First-principles data

Ta2Cr3Mn (space group R-3m) by r2SCAN meta-GGA -> total spin moment 0.00 μB/formula unit
VNbO4 (space group I-4m2) by DFT (PBE) (remark: another spin order may be lower) -> total magnetic moment per formula unit 1.85 μ_B
Cs2Cu3InS4 (space group C222) by r²SCAN+rVV10 -> magnetic moment 0.00 μB per formula unit
CuNiSbS4 (space group Imma) by r2SCAN meta-GGA -> magnetic moment 0.00 μB per formula unit